At the HSE06 level, the point defect La_Sr in SrCrO4 (strontium chromate) [I41/a] (remark: further charges may be stable) shows a transition level above valence band (+1/0) of 2.92 eV and a transition level below conduction band (+1/0) of 0.93 eV.

According to HSE06, Si on Sb's site in K2AgSb3O9 [Pn-3] (remark: further charges may be stable) has a transition level above valence band (0/-1) of 1.03 eV and a transition level below conduction band (0/-1) of 1.88 eV.

According to HSE06, Hf on Ge's site next to a vacancy of Ge in alpha-quartz GeO2 [P3121] has a transition level above valence band (0/-1) of 3.01 eV and a transition level below conduction band (0/-1) of 2.46 eV.

According to DD-RSH-CAM, the point defect K_i in K4SnO4 (potassium orthostannate) [P-1] has a transition level above valence band (+1/0) of 6.27 eV and a transition level below conduction band (+1/0) of 0.12 eV.

According to DD-RSH-CAM, the point defect Li_Cd in Hg3CdS4 [Pmn21] has a transition level above valence band (+1/-1) of 0.49 eV and a transition level below conduction band (+1/-1) of 0.63 eV.

At the HSE06 level, the point defect V_Zr in ZnZrNb2O8 [P2] (remark: further charges may be stable) shows a transition level above valence band (+2/+1) of 0.69 eV, a transition level below conduction band (+2/+1) of 4.17 eV, a transition level above valence band (+1/0) of 0.77 eV, a transition level below conduction band (+1/0) of 4.08 eV, a transition level above valence band (0/-4) of 1.79 eV and a transition level below conduction band (0/-4) of 3.07 eV.

According to DD-RSH-CAM, the point defect V_N in SrMoN3 [P1] (Wyckoff site 1a, x = 0.65, y = 0.38, z = 0.68) has a transition level above valence band (+2/+1) of 0.84 eV, a transition level below conduction band (+2/+1) of 0.72 eV, a transition level above valence band (+1/0) of 1.01 eV and a transition level below conduction band (+1/0) of 0.54 eV.

According to HSE06, the point defect V_O in ilmenite-type magnesium metastannate (remark: further charges may be stable) has a transition level above valence band (+2/+1) of 2.54 eV, a transition level below conduction band (+2/+1) of 1.98 eV, a transition level above valence band (+1/0) of 2.79 eV and a transition level below conduction band (+1/0) of 1.72 eV.

According to HSE06, Li on Mg's site in SrCaMgSbAs [Cmc21] has a transition level above valence band (0/-1) of 0.05 eV and a transition level below conduction band (0/-1) of 1.51 eV.

According to HSE06, Li on Mg's site in Mg2OSe [Pmmn] (site 2a at 0.25 0.25 0.17) has a transition level above valence band (0/-1) of 0.05 eV and a transition level below conduction band (0/-1) of 3.52 eV.

According to r2SCAN with HSE06 band edges, the point defect v_O in scheelite scandium vanadate has a transition level above valence band (+2/+1) of 2.48 eV and a transition level below conduction band (+2/+1) of 1.50 eV.

At the r2SCAN with HSE06 band edges level, the point defect Zn_i in La2Zn2O5 [Pnma] (remark: further charges may be stable) shows a transition level above valence band (+2/0) of 2.29 eV and a transition level below conduction band (+2/0) of 1.11 eV.

At the r2SCAN with HSE06 band edges level, interstitial Cd in Na6CdCl8 [Fm-3m] (remark: further charges may be stable) shows a transition level above valence band (+2/+1) of 3.42 eV, a transition level below conduction band (+2/+1) of 2.17 eV, a transition level above valence band (+1/0) of 3.66 eV and a transition level below conduction band (+1/0) of 1.93 eV.

At the r²SCAN level, a nearest-neighbor Ni_i–B_Si pair in Si (silicon) shows a transition level above valence band (0/-1) of 0.17 eV.

According to r2SCAN+rVV10 with HSE06 band edges, the point defect Sm_Ca in CaYCuTeSe2 [Cmcm] (remark: 4f levels left out) has a transition level above valence band (+1/0) of 1.42 eV and a transition level below conduction band (+1/0) of 0.05 eV.

At the HSE06 level, the point defect As_Se in BaSe3 (barium triselenide) [P-421m] (Wyckoff position 2c at (0, 0.5, 0.17)) shows a transition level above valence band (+1/0) of 0.48 eV, a transition level below conduction band (+1/0) of 1.44 eV, a transition level above valence band (0/-1) of 0.94 eV and a transition level below conduction band (0/-1) of 0.97 eV.

At the PBE0 level, C on Al's site next to La on Al's site in α-Al2O3 [R-3c] (remark: C_Al–La_Al(-4) has rearranged away from the named sites; the host may rearrange around C_Al–La_Al(-4); C_Al–La_Al(-4) may not be converged; C_Al–La_Al(-5) can rearrange into a lower defect; C_Al–La_Al(-5) has rearranged away from the named sites; the host may rearrange around C_Al–La_Al(-5); C_Al–La_Al(-5) may not be converged) shows a transition level above valence band (-4/-5) of 7.14 eV.

At the HSE06 level, the point defect Cr_Ga in Ga2O3 (gallium(III) oxide) [Pbcn] shows a transition level above valence band (+3/+2) of 0.11 eV, a transition level below conduction band (+3/+2) of 4.19 eV, a transition level above valence band (+2/+1) of 0.69 eV, a transition level below conduction band (+2/+1) of 3.61 eV, a transition level above valence band (+1/0) of 1.46 eV and a transition level below conduction band (+1/0) of 2.84 eV.

At the DD-RSH-CAM level, the point defect Cu_i in alpha-lithia shows a transition level above valence band (0/-1) of 8.05 eV and a transition level below conduction band (0/-1) of 1.07 eV.

At the r2SCAN+rVV10 with HSE06 band edges level, the point defect S_i in Rb3Pr3P4S16 [P-1] (remark: 4f levels left out) shows a transition level above valence band (+2/+1) of 0.31 eV, a transition level below conduction band (+2/+1) of 2.96 eV, a transition level above valence band (+1/0) of 0.71 eV, a transition level below conduction band (+1/0) of 2.56 eV, a transition level above valence band (0/-2) of 2.87 eV and a transition level below conduction band (0/-2) of 0.40 eV.

According to r2SCAN with HSE06 band edges, Ga on Mg's site in MgGa2SiAs4 [I-42m] has a transition level above valence band (+1/0) of 1.54 eV and a transition level below conduction band (+1/0) of 0.01 eV.

According to r2SCAN with HSE06 band edges, the point defect V_O in Y4Zr3O12 [P-1] (Wyckoff position 2i (0.17, 0.43, 0.57)) (remark: further charges may be stable) has a transition level above valence band (+2/+1) of 3.85 eV, a transition level below conduction band (+2/+1) of 1.98 eV, a transition level above valence band (+1/0) of 4.24 eV, a transition level below conduction band (+1/0) of 1.59 eV, a transition level above valence band (0/-1) of 5.07 eV and a transition level below conduction band (0/-1) of 0.76 eV.

According to HSE06, a nearest-neighbor Ti_Al–Hf_Al pair in AlN (aluminum nitride) (remark: at or just beyond a band edge in HSE06) has a transition level above valence band (-1/-2) of 5.68 eV and a transition level below conduction band (-1/-2) of -0.08 eV.

At the HSE06 level, the point defect V_Si in SiS2 (silicon disulfide) [P21/c] shows a transition level above valence band (+2/0) of 0.80 eV, a transition level below conduction band (+2/0) of 3.29 eV, a transition level above valence band (0/-2) of 2.72 eV and a transition level below conduction band (0/-2) of 1.36 eV.